Computed values

We ran Boltzmann equation in PET-MAD, on a structure that the potential relaxed and DFT didn't on AgY3SiSe7 (P6_3) (temperature: 300) and found that its share of the lattice thermal conductivity that is tunnelling between modes at 300 K by the Boltzmann equation in a learned potential is 24 %, its share of the heat-carrying phonons' scattering that is by four-phonon collisions at 300 K by the Boltzmann equation in a learned potential is 9 % and its free path beyond which half of the heat is carried at 300 K by the Boltzmann equation in a learned potential is 10.8 nm.

When KMoF4 (P21/c) is calculated with r2SCAN+U, the theoretical least direct gap is 3.71 eV.

We ran DFT (r2SCAN) on RhPtCd2H2 (P4/mmm) and found that its volume is 12 Å³/atom.

When NiGeF6 (R-3) is calculated with r2SCAN+U, the density is 4.43 g/cm³ and the energy above competing phases is -92 meV/atom.

When BaHfTe3 (Pnma) (temperature: 300) is calculated with Boltzmann equation in PET-MAD, on a structure that the potential relaxed and DFT didn't, the share of the lattice thermal conductivity that is tunnelling between modes at 300 K by the Boltzmann equation in a learned potential is 22 %, the share of the heat-carrying phonons' scattering that is by four-phonon collisions at 300 K by the Boltzmann equation in a learned potential is 11 % and the free path beyond which half of the heat is carried at 300 K by the Boltzmann equation in a learned potential is 5.5 nm.

When SiO2: α-quartz with 3 C and 1 H added, and 3 Si removed, in charge state +1, structure e89254 is calculated with PBEsol, the energy from the start is -0.22 eV.

When ordered Ga0.75Al0.25 (Cm) is calculated with r2SCAN+rVV10, the density is 5.14 g/cm³, the energy above competing phases is 32 meV/atom, the cohesive energy is 3.18 eV/atom and the states at Fermi level is 0.13 per eV per atom.

When AlB2-type ThSi2 is calculated with DFT (r2SCAN), the density is 7.81 g/cm³, the cohesive energy is 5.72 eV/atom and the states at Fermi level is 0.43 per eV per atom. In the lab, it shows a density of 7.78 g/cm³ (β, hexagonal, theoretical (X-ray) density).

When CaRh6P4 (P-6m2) is calculated with linear response in PBEsol, the electron-phonon coupling λ is 0.57.

When Hf2SeBr5 (Cm) is calculated with rev-vdW-DF2, the formation energy is -1.3 eV/atom.

When ZrGa2Al (Fm-3m) (on the lattice of ZrCu2Al) is calculated with DFT (r2SCAN), the density of states within about 0.2 eV of the Fermi level is 0.797 states/eV per atom, the mean Fermi velocity is 4.959 10⁵ m/s, the Drude plasma energy (mean over directions) is 6.727 eV and the resistivity times mean free path, ρλ (mean over directions) is 7.012 10⁻¹⁶ Ω m².

We ran r2SCAN+rVV10 on BiSb2AsO6 (P21) and found that its theoretical band gap is 2.5 eV.